First-principles data

| Formula | Space group | System | Method | Remark | Result |
|---|---|---|---|---|---|
| Pnma Sr₂Ge(010) deposited on Imm2 SrSi₆N₈(010) | - | - | r2SCAN+rVV10 with HSE06 band edges | - | valence band offset E_v(Sr₂Ge) − E_v(SrSi₆N₈) 1.83 eV; conduction band offset E_c(Sr₂Ge) − E_c(SrSi₆N₈) -1.82 eV |
| LiSrBi | Pnma | - | r2SCAN + spin-orbit coupling | The undoped crystal's own electrons and holes change the coefficient by 10 μV/K or more up to 10¹⁸ per cm³ at 600 K and up to 10¹⁹ at 900 K, and the second set's often at heavier doping and lower temperature too. Those values hang on the gap, and on giving electrons and holes the same relaxation time. r2SCAN usually makes a gap too narrow | intrinsic σ/τ along c at 300 K 0.00018 ×10¹⁸ per Ω m s; intrinsic σ/τ along c at 600 K 0.046 ×10¹⁸ per Ω m s; intrinsic σ/τ along c at 900 K 0.41 ×10¹⁸ per Ω m s |
| Ca₂MgCu₄Si₃ | P4̄m2 | - | r²SCAN | - | Mg NQCC (absolute value) 4.51 MHz; highest nuclear quadrupole resonance frequency of magnesium 1.35 MHz |
| calcite-type ScBO₃ | - | C_{O} | r2SCAN with HSE06 band edges | - | ε(-/2-) − E_v 4.52 eV; E_c − ε(-/2-) 1.78 eV |
| Sr₂LaGa₁₁O₂₀ | Cm | - | r²SCAN | - | ΔH_f -2.37 eV/atom |
| Ba₂UN₃ | Cmme | - | r²SCAN | - | net magnetization 0.00 μB per atom |
| Sr₂MgTeO₆ | C2/m | - | GGA-PBEsol | - | ΔH_f -2.39 eV/atom |
| Pt₅GeP | P4/mmm | - | MACE-MPA-0 (machine-learned potential) | without LO-TO splitting | maximum zone-center phonon frequency (no LO-TO splitting) 347 cm^-1 |
| NaMnSn₂Cl₈ | P2/m | - | r2SCAN+U+rVV10 | - | absolute value of the spin moment μ_S at the Mn site (SOC included) 4.41 μB |
| LaPt2Ge2 | P21/c | - | r²SCAN | - | resistivity–mean free path product along the worst axis 82.8 ×10⁻¹⁶ Ω m² |
| Ca₂AuCu | P4/mmm | - | r²SCAN | - | electron-phonon resistivity at 300 K 12.7 μΩ-cm |
| MnFe₂InC | C2/m | - | r²SCAN | - | principal EFG component V_zz at the In site -4.45 ×10²¹ V/m²; EFG asymmetry (In) 0.43; In NQCC (absolute value) 83.0 MHz; highest nuclear quadrupole resonance frequency of indium 13.6 MHz; principal EFG component V_zz at the C site 0.21 ×10²¹ V/m²; EFG asymmetry (C) 0.44 |
| V₂Ru₂PtAu₃ | Fmmm | - | GGA-PBEsol | doubtful: the cell and its end members may not have kept one structure | ΔH_mix relative to VRuPt₂ (P4/mmm) and VRuAu₂ (P4/mmm) 24.89 meV atom⁻¹ |
| Sn2(AsO4)(PO4)(OH)2·2H2O | P1 | - | r²SCAN | - | ΔH_f -1.51 eV/atom |
| Ti₃Bi | Pm3̄n | - | r²SCAN | - | reflectivity at 450 nm 48 %; reflectivity at 550 nm 55 %; reflectivity at 633 nm 58 %; reflectivity at 650 nm 58 % |
| crystalline Pt3W on amorphous Al2O3 with 4.5 O/nm² between them | - | - | r2SCAN with HSE06 band edges | a learned potential made the glass; doubtful | p-SBH 2.526 eV |